Computed values

At the HSE06 level, Fe3O16P4V [Pm, no. 6] shows a computed least direct gap of 2.49 eV.
At the PBEsol level, Au3Hf2Li [P4mm, no. 99] shows a lowest optical phonon at the zone centre (negative if imaginary) of 53.97 cm⁻¹.
According to HSE06+D3(BJ), Au2P2SSe3 [Cm, no. 8] (remark: doubtful) has a computed band gap of 0.44 eV.
At the r2SCAN level, Bi2ClLaO4 [P4/mmm, no. 123] shows a field gradient Vzz (Cl) of -0.79 ×10²¹ V/m², a field gradient's asymmetry (Cl) of 0.00, a quadrupole coupling size (Cl) of 1.56 MHz and a highest NQR line (Cl) of 0.778 MHz.
According to r2SCAN, Sn5O(PO4)6 [R-3] has an electron mass (in the ab plane) of 0.98 m_e and an electron mass (along c) of 1.2 m_e.
At the r²SCAN+rVV10 with HSE06 band edges level, a PtIn2(111) [Fm-3m]/WO3(001) [P4/nmm] stack (remark: this method failed a lab check: a barrier's change between two metals on one substrate) shows an electron barrier of -0.41 eV and a hole barrier of 2.08 eV.
At the r2SCAN level, CoGa8Y2 [P4/mmm, no. 123] shows a superconducting gap of 0.084 meV, a London penetration depth of 47 nm, a coherence length of 1300 nm, a Sommerfeld coefficient with phonon enhancement of 13 mJ/(K² mol of formula units), a states of both spins at Fermi level of 0.33 per eV per atom and a plasma energy of 5.1 eV.
According to r2SCAN, the (01-12) facet of Ba2Re6S11 [R-3c, no. 167] (terminated by half a plane of S, with BaS beneath) has a filled surface states above valence top of 0.13 eV, an empty surface states below conduction bottom of 0.98 eV and a tensile surface stress averaged over directions of -0.1 N/m.
At the r²SCAN+U level, CrF4Na [P21/c, no. 14] shows a net moment of 0.00 μB per atom.
At the r²SCAN+rVV10 shifted to the HSE06 gap level, Ra2S4U [Pbam, no. 55] shows a computed onset above band gap of 0.14 eV, an onset of direct absorption at 10 per μm of 3.40 eV, a direct absorption at 589 nm of 0.00 per μm and an efficiency of an ideal solar cell 0.5 μm thick by direct absorption of 8.3 %.
At the r2SCAN level, Fe6Sn23 [Fm-3m] shows a nearest neighbours (Fe–Sn) of 2.67 Å and a nearest neighbours (Sn–Sn) of 3.10 Å.
At the r2SCAN level, MnRhGa2 [P4/mmm] shows an electrons per atom (filled shells, Mn 3d) of 5.6, a band centre from the Fermi level (filled shells, Mn 3d) of -3.03 eV, an electrons per atom (filled shells, Rh 4d) of 8.4, a band centre from the Fermi level (filled shells, Rh 4d) of -2.90 eV, an electrons per atom (filled shells, Ga 4s) of 1.1 and a band centre from the Fermi level (filled shells, Ga 4s) of -7.72 eV.
According to r2SCAN, NaBC4O8 [Cmcm] has a quadrupole coupling size (B) of 0.481 MHz and a highest NQR line (B) of 0.242 MHz.
At the PBEsol level, Li2InGaSe4 [I-4] shows a hole mass (harmonic mean over directions) of 0.464 m_e, a shear modulus (Hill average) of 15.02 GPa, a Young's modulus (Hill average) of 39.51 GPa, an elastic constant C11 of 47.32 GPa and an elastic constant C12 of 25.74 GPa.
According to r²SCAN+rVV10, AlGaSe3 [Cmc21, no. 36] has a barrier to sliding of 3.42 meV/Å².
At the r2SCAN level, BeCaN3Nb [P21/m, no. 11] shows a quadrupole coupling size (Be) of 0.250 MHz, a highest NQR line (Be) of 0.125 MHz, a field gradient Vzz (Nb) of 6.40 ×10²¹ V/m², a field gradient's asymmetry (Nb) of 0.57, a quadrupole coupling size (Nb) of 49.5 MHz and a highest NQR line (Nb) of 8.03 MHz.
At the r²SCAN+rVV10 level, CdCuKS2 [P2/c, no. 13] shows an electron density of states mass of 0.64 m_e, an effective density of conduction states at 300 K of 1.3e+19 per cm³, a distance to the next conduction band of 0.13 eV, a hole mass of 1.4 m_e, a hole density of states mass of 1.4 m_e and an effective density of valence states at 300 K of 4.4e+19 per cm³.
At the r2SCAN level, F10ORb2Sb2 [P21/c, no. 14] shows a mean Bader charge (Rb) of 0.94 e, a mean Bader charge (Sb) of 3.35 e, a mean Bader charge (O) of -1.26 e and a mean Bader charge (F) of -0.73 e.
According to r²SCAN+SOC, holes in ZnTe [F-43m] has a Seebeck coefficient at 600 K (doping 1e+18 per cm³) of 547 μV/K, a Seebeck coefficient at 600 K (doping 1e+19 per cm³) of 351 μV/K, a Seebeck coefficient at 600 K (doping 1e+20 per cm³) of 169 μV/K and a Seebeck coefficient at 600 K (doping 1e+21 per cm³) of 59 μV/K.
According to r²SCAN with HSE06 band edges, interstitial Mg in MgGe2O5 [P-1] (in the growth that favours it most) (remark: further charges may be stable) has a formation energy with Fermi level in mid gap of 1.60 eV.
According to vdW-DF, Au3NbSe3Te [R3m, no. 160] has a computed band gap of 0.73 eV.
According to r2SCAN, BaSrPtO3 [C2/m] has an elastic constant (C46) of 4.1 GPa.
At the r²SCAN with HSE06 band edges level, Er on Si's site in diamond cubic Si [Fd-3m] (remark: 4f levels left out) shows a transition level above valence band (0/-1) of 0.76 eV and a transition level below conduction band (0/-1) of 0.39 eV.
According to HSE06, HfW2O8 [P-3m1] has a computed layer band gap of 5.43 eV.
At the HSE06 level, the point defect Nb(Ta) in amorphous Ta0.2857O0.7143 (remark: this method missed its lab check; a learned potential made the glass; often inside a band) shows a standard deviation over sites of the vertical level above valence band (charge 0 to -1) of 0.14 eV.
At the r2SCAN level, CrZr3S6 [R-3] shows an energy of formation of -1.66 eV per atom.
At the r2SCAN level, Ge4Ni4Y3 [Immm, no. 71] shows an electrons per atom (filled shells, Y 4d) of 2.2, a band centre from the Fermi level (filled shells, Y 4d) of -2.71 eV, an electrons per atom (filled shells, Ni 3d) of 8.9, a band centre from the Fermi level (filled shells, Ni 3d) of -1.84 eV, an electrons per atom (filled shells, Ge 4s) of 1.4 and a band centre from the Fermi level (filled shells, Ge 4s) of -9.00 eV.
According to r2SCAN, BNi6Sn2 [Fm-3m, no. 225] has an interband ε2 (0.5 eV) of 13, an interband ε2 (0.75 eV) of 14, an interband ε2 (1 eV) of 20, an interband ε2 (1.25 eV) of 22, an interband ε2 (1.5 eV) of 22 and an interband ε2 (2 eV) of 12.
According to r2SCAN, Ge3La2Rh4Sn [P-4m2, no. 115] has a unscreened plasma energy of free electrons of 3.99 eV, a least unscreened plasma energy over polarisations of 2.59 eV, a lowest plasmon of 14.61 eV, a plasmonic quality −ε1/ε2 at 633 nm of 0.06, a sunlight absorbed by an opaque piece of 43 % and a daylight through a 10 nm film of 33 %.
According to r2SCAN, AgAl3Pd2 [P4/mmm, no. 123] has a shear modulus of 49.4 GPa, a Young's modulus of 133 GPa, a Poisson ratio of 0.35, a density of 7.51 g/cm³, a hydrostatic bulk modulus of 145 GPa and a universal anisotropy index of 2.4.
At the r2SCAN level, La5Ga4 [C2/m] shows a bulk modulus of 40 GPa.
At the r2SCAN level, Au9Ca2MgZn2 [C222, no. 21] shows an interband ε2 (3 eV) of 6.5 and an interband ε2 (5 eV) of 5.1.